Computed values

compound & space group & method & result \\
\hline
Sc₂OCl₂ & P3̄m1 & r2SCAN+rVV10 & quasi-static Q_LSPR (−ε1/ε2) at 633 nm 0.00; reflectivity at 633 nm 56 % \\
Ti₂Ta₂S₅ & R3m & r2SCAN+D4 & quasi-static Q_LSPR (−ε1/ε2) at 633 nm 0.00; reflectivity at 633 nm 40 %; solar absorptance of a flat surface 53 %; visible light transmission (VLT) at 10 nm film thickness 53 % \\
BaRu₂Sn₂ & Fddd & r2SCAN & quasi-static Q_LSPR (−ε1/ε2) at 633 nm 0.00; reflectivity at 633 nm 51 %; visible light transmission (VLT) at 10 nm film thickness 31 %; reflectance contrast between polarisations at 633 nm 12 points; average interband ε2 from 800 to 2500 nm 27.5; average C_abs/V of a small sphere in water (λ = 700–1350 nm) 5.8 μm² per μm³ \\